When Cr2AlC MAX phase [P63/mmc] is calculated with r2SCAN meta-GGA, the rms displacement along one axis at 0 K (Cr) is 0.036 Å, the rms displacement along one axis at 0 K (Al) is 0.049 Å and the rms displacement along one axis at 0 K (C) is 0.051 Å.